First-principles data

HSE06 run on amorphous Al2O3, Sn on Al's site, mean over sites (remark: this method failed its lab check; a learned potential made the glass) finished: Anderson effective correlation energy U for the 0 charge state = -0.45 eV
r2SCAN+U+rVV10 run on In₂VBr₅ (Fmm2) finished: distance between the nearest vanadium and bromine atoms = 2.34 angstrom, distance between the nearest indium and bromine atoms = 3.20 angstrom
r2SCAN run on Sr₃Ga₄O₉ (P1̄), O 1s core level, reference: IrO2, in space group 136 finished: binding energy below the valence band edge = 528.23 eV, core-level binding energy shift = -1.77 eV, core-level shift in the initial-state approximation = -3.73 eV, screening contribution to the core-level shift = 1.96 eV
r2SCAN run on Na₅ReN₄ (Pmmn) finished: electron effective mass along the b axis = 1.1 m0, electron effective mass along the a axis = 1.1 m0, electron effective mass along c = 2.2 m0